Computed values

r²SCAN predicts that Cu₂Ge (space group #189) has an energy above hull of 120 meV/atom, a cohesive energy of 3.77 eV/atom, a states at Fermi level of 0.27 per eV per atom, an unenhanced Sommerfeld coefficient of 1.89 mJ/(mol K²) and a density of 8.41 g/cm³.

r²SCAN predicts that SrIr2GeAs (space group I4mm) has an energy above hull of 26 meV/atom, a cohesive energy of 5.26 eV/atom, a states at Fermi level of 0.34 per eV per atom, an unenhanced Sommerfeld coefficient of 4.05 mJ/(mol K²), a density of 10.29 g/cm³ and a formation energy with spin-orbit coupling of -0.674 eV/atom.

r²SCAN gives Ba₃SrB₂₄ (space group #123) an energy above hull of 2 meV/atom, a cohesive energy of 6.10 eV/atom, a states at Fermi level of 0.01 per eV per atom, an unenhanced Sommerfeld coefficient of 0.6 mJ/(mol K²) and a density of 4.11 g/cm³.

r²SCAN gives HfFe₂P₂ (space group #164) an energy above hull of 58 meV/atom, a cohesive energy of 5.22 eV/atom, a states at Fermi level of 0.56 per eV per atom, an unenhanced Sommerfeld coefficient of 6.65 mJ/(mol K²), a density of 8.09 g/cm³ and a formation energy with spin-orbit coupling of -0.727 eV/atom.

r2SCAN+rVV10 gives Zr2As5 (space group Cmcm) an energy above hull of 92 meV/atom, a cohesive energy of 4.65 eV/atom, a states at Fermi level of 0.36 per eV per atom, an unenhanced Sommerfeld coefficient of 5.95 mJ/(mol K²) and a density of 6.69 g/cm³.

r²SCAN gives Eu4Cd2TlPb (space group P4/mmm) an energy above hull of 0.0 meV/atom, a cohesive energy of 2.51 eV/atom, a states at Fermi level of 0.57 per eV per atom, an unenhanced Sommerfeld coefficient of 10.64 mJ/(mol K²), a density of 8.42 g/cm³ and a formation energy with spin-orbit coupling of -0.565 eV/atom.

r²SCAN predicts that MgCu₄ZnIn₂ (space group #123) has an energy above hull of 113 meV/atom, a cohesive energy of 2.98 eV/atom, a states at Fermi level of 0.19 per eV per atom, an unenhanced Sommerfeld coefficient of 3.52 mJ/(mol K²) and a density of 7.91 g/cm³.

r2SCAN+rVV10 predicts that La₈As₃NS₃ (space group #166) has an energy above hull of 74 meV/atom, a cohesive energy of 5.69 eV/atom, a states at Fermi level of 0.48 per eV per atom, an unenhanced Sommerfeld coefficient of 16.9 mJ/(mol K²) and a density of 5.72 g/cm³.

r2SCAN+rVV10 gives Ca₆PdSb₂ (space group #189) an energy above hull of 51 meV/atom, a cohesive energy of 3.43 eV/atom, a states at Fermi level of 0.47 per eV per atom, an unenhanced Sommerfeld coefficient of 9.90 mJ/(mol K²), a density of 3.67 g/cm³ and a formation energy with spin-orbit coupling of -0.835 eV/atom.

r²SCAN predicts that BaPd₁₂Si₆ (space group #166) has an energy above hull of 10 meV/atom, a cohesive energy of 4.86 eV/atom, a states at Fermi level of 0.46 per eV per atom, an unenhanced Sommerfeld coefficient of 20.7 mJ/(mol K²) and a density of 8.43 g/cm³.

r²SCAN gives Sc3Pd2Au3 (space group P-62m) an energy above hull of 39 meV/atom, a cohesive energy of 4.67 eV/atom, a states at Fermi level of 0.68 per eV per atom, an unenhanced Sommerfeld coefficient of 12.88 mJ/(mol K²), a density of 10.62 g/cm³ and a formation energy with spin-orbit coupling of -0.867 eV/atom.

r²SCAN gives Y2NiIrAl4 (space group Amm2) an energy above hull of 21 meV/atom, a cohesive energy of 5.10 eV/atom, a states at Fermi level of 0.54 per eV per atom, an unenhanced Sommerfeld coefficient of 10.16 mJ/(mol K²), a density of 6.06 g/cm³ and a formation energy with spin-orbit coupling of -0.801 eV/atom.

r2SCAN+rVV10 gives BaTeSe (space group #44) an energy above hull of 101 meV/atom, a cohesive energy of 3.97 eV/atom, a states at Fermi level of 0.19 per eV per atom, an unenhanced Sommerfeld coefficient of 1.38 mJ/(mol K²), a density of 5.40 g/cm³ and a formation energy with spin-orbit coupling of -1.493 eV/atom.

r²SCAN predicts that ZnGa₄ (space group #69) has an energy above hull of 148 meV/atom, a cohesive energy of 2.42 eV/atom, a states at Fermi level of 0.37 per eV per atom, an unenhanced Sommerfeld coefficient of 4.30 mJ/(mol K²) and a density of 6.52 g/cm³.

r²SCAN predicts that La₂MnVS₆ (space group #14) has an energy above hull of 22 meV/atom, a cohesive energy of 5.14 eV/atom, a states at Fermi level of 0.07 per eV per atom, an unenhanced Sommerfeld coefficient of 1.6 mJ/(mol K²) and a density of 4.55 g/cm³.

r²SCAN gives Ba₃Pt₂ (space group #164) an energy above hull of 42 meV/atom, a cohesive energy of 4.24 eV/atom, a states at Fermi level of 0.60 per eV per atom, an unenhanced Sommerfeld coefficient of 7.05 mJ/(mol K²), a density of 7.91 g/cm³ and a formation energy with spin-orbit coupling of -0.695 eV/atom.

r²SCAN predicts that LaYPt₂Ga₂ (space group #164) has an energy above hull of 25 meV/atom, a cohesive energy of 5.32 eV/atom, a states at Fermi level of 0.68 per eV per atom, an unenhanced Sommerfeld coefficient of 9.66 mJ/(mol K²), a density of 9.87 g/cm³ and a formation energy with spin-orbit coupling of -1.129 eV/atom.

r²SCAN gives Y₆Zn₂S₃ (space group #12) an energy above hull of 91 meV/atom, a cohesive energy of 4.63 eV/atom, a states at Fermi level of 0.61 per eV per atom, an unenhanced Sommerfeld coefficient of 15.7 mJ/(mol K²) and a density of 4.73 g/cm³.

r2SCAN+U+rVV10 gives RbCuBr₃ (space group #139) an energy above hull of 0.0 meV/atom, a states at Fermi level of 0.08 per eV per atom, an unenhanced Sommerfeld coefficient of 0.95 mJ/(mol K²) and a density of 4.61 g/cm³.

r²SCAN gives LaIr₃P₂ (space group #12) an energy above hull of 38 meV/atom, a cohesive energy of 6.28 eV/atom, a states at Fermi level of 0.22 per eV per atom, an unenhanced Sommerfeld coefficient of 3.06 mJ/(mol K²), a density of 13.07 g/cm³ and a formation energy with spin-orbit coupling of -0.911 eV/atom.

r²SCAN predicts that Sr₆PdAu₃ (space group #11) has an energy above hull of 58 meV/atom, a cohesive energy of 3.11 eV/atom, a states at Fermi level of 0.67 per eV per atom, an unenhanced Sommerfeld coefficient of 15.8 mJ/(mol K²), a density of 5.90 g/cm³ and a formation energy with spin-orbit coupling of -0.595 eV/atom.

r²SCAN predicts that Ba2RhZn6 (space group P-3m1) has an energy above hull of 130 meV/atom, a cohesive energy of 2.24 eV/atom, a states at Fermi level of 0.49 per eV per atom, an unenhanced Sommerfeld coefficient of 10.35 mJ/(mol K²) and a density of 6.08 g/cm³.

r²SCAN predicts that Ti₂NbPt (space group #40) has an energy above hull of 0.0 meV/atom, a cohesive energy of 6.02 eV/atom, a states at Fermi level of 0.59 per eV per atom, an unenhanced Sommerfeld coefficient of 5.56 mJ/(mol K²), a density of 9.75 g/cm³ and a formation energy with spin-orbit coupling of -0.660 eV/atom.

r²SCAN gives TaPd₄Cu₃ (space group #139) an energy above hull of 44 meV/atom, a cohesive energy of 4.75 eV/atom, a states at Fermi level of 0.46 per eV per atom, an unenhanced Sommerfeld coefficient of 8.64 mJ/(mol K²), a density of 11.84 g/cm³ and a formation energy with spin-orbit coupling of -0.249 eV/atom.